Simulation summary

compound	space group	method	result
H4SnNBr3	R3, no. 146	sX-LDA	unit cell volume (hexagonal axes, 27 atoms) 557.1 Å³; volume per atom 20.63 Å³
Cu2CdSnTe4	P1	DFT (r2SCAN)	cell volume V 485.7 Å³; number of formula units Z 2